Calculated properties

Q: What does r2SCAN give for the orthorhombic BiMg2VO6(301) surface in Pnma, #62 (terminated by a half layer of O, with a half layer of O and Mg beneath, from the bulk band edges)?
A: The surface ionization energy is 6.7 eV.

Task: estimate the HSE06 result for the monoclinic Ca4Hf4O11(010) surface in Pm, #6 (Ca2O-terminated, with 2 O beneath, from the bulk band edges).
Answer: surface ionization energy 3.2 eV

Task: estimate the HSE06 result for the monoclinic InAl2As3(010) surface in Cc, #9 (InAlAs2-terminated, with As beneath, from the bulk band edges).
Answer: surface ionization energy 5.6 eV

Task: estimate the LDA result for a sheet of Hf2ZrTiSe8 in C2/m (2 layers).
Answer: surface ionization energy 5.6 eV

Q: What does HSE06 give for the cubic Al4Sb3As(110) surface in P-43m, #215 (Al-terminated, with 2 Sb beneath, from the bulk band edges)?
A: The surface ionization energy is 5.3 eV.

Task: estimate the rVV10 result for an ultrathin sheet of monoclinic CaPb2Br6 in C2/m, #12 (N = 2 layers).
Answer: surface ionization energy 7.0 eV

Q: What does r2SCAN give for the (11-20) surface of Er3CuSnS7 in P63 (ending in Er over Er and 3 S, from the bulk band edges) (remark: 4f levels left out)?
A: The surface ionization energy is 4.5 eV.

Task: estimate the r2SCAN+rVV10 result for a sheet of Al2S3.
Answer: ionization energy 7.2 eV

Q: What does r2SCAN+D4 give for the (100) surface of Sr2CuGaO3S in P4/nmm (9.6 Å film)?
A: The surface ionization energy is 3.1 eV.

Task: estimate the PBEsol result for the tetragonal Cs2TiClBr5(100) surface in I4mm, #107 (3.7 Å thick film).
Answer: surface ionization energy 6.3 eV

Task: estimate the r2SCAN result for the monoclinic K2MoO3S(100) surface in C2/m, #12 (K-terminated, with O beneath, from the bulk band edges).
Answer: surface ionization energy 4.2 eV

Task: estimate the r2SCAN+rVV10 result for the orthorhombic Ag2GeSe2S(100) surface in Cmc2_1, #36.
Answer: surface ionization energy 5.7 eV